monoclinic Ba2In2Rh (#12) by r2SCAN meta-GGA => principal EFG component Vzz at the Rh site -6.19 ×10²¹ V/m², η of the EFG at Rh 0.21
Hf4SnSb7 (Pm) by r2SCAN meta-GGA => principal EFG component Vzz at the Sn site -27.1 ×10²¹ V/m², η of the EFG at Sn 0.02
La2Rh5C3 (P4/mbm) by r2SCAN meta-GGA => principal EFG component Vzz at the La site 3.60 ×10²¹ V/m², η of the EFG at La 0.54, absolute value of eQV_zz/h at the lanthanum nucleus 17.9 MHz, highest nuclear quadrupole resonance frequency of lanthanum 3.73 MHz
monoclinic BaBr5Mn (#15) by r2SCAN+U+rVV10 => principal EFG component Vzz at the Ba site 4.31 ×10²¹ V/m², η of the EFG at Ba 0.34, absolute value of eQV_zz/h at the barium nucleus 24.6 MHz, highest nuclear quadrupole resonance frequency of barium 12.5 MHz, principal EFG component Vzz at the Mn site 3.15 ×10²¹ V/m², η of the EFG at Mn 0.13
hexagonal AlIn2Zr6 (#189) by r2SCAN meta-GGA => principal EFG component Vzz at the In site 17.5 ×10²¹ V/m², η of the EFG at In 0.00, absolute value of eQV_zz/h at the indium nucleus 327 MHz, highest nuclear quadrupole resonance frequency of indium 54.5 MHz, principal EFG component Vzz at the Al site 1.05 ×10²¹ V/m², η of the EFG at Al 0.00
cubic K4O12Pu3Zn (#229) by r2SCAN+U => principal EFG component Vzz at the K site 0.40 ×10²¹ V/m², η of the EFG at K 0.82, absolute value of eQV_zz/h at the potassium nucleus 0.577 MHz, highest nuclear quadrupole resonance frequency of potassium 0.319 MHz, principal EFG component Vzz at the Zn site -1.45 ×10²¹ V/m², η of the EFG at Zn 0.09
CaAu2Ga2 (I4/mmm) by r2SCAN meta-GGA => principal EFG component Vzz at the Ca site -0.60 ×10²¹ V/m², η of the EFG at Ca 0.00, absolute value of eQV_zz/h at the calcium nucleus 0.593 MHz, highest nuclear quadrupole resonance frequency of calcium 0.127 MHz
Ag5S2F2 (C2/m) by r2SCAN meta-GGA => principal EFG component Vzz at the S site 4.62 ×10²¹ V/m², η of the EFG at S 0.34, absolute value of eQV_zz/h at the sulfur nucleus 7.75 MHz, highest nuclear quadrupole resonance frequency of sulfur 3.95 MHz, principal EFG component Vzz at the F site 5.86 ×10²¹ V/m², η of the EFG at F 0.24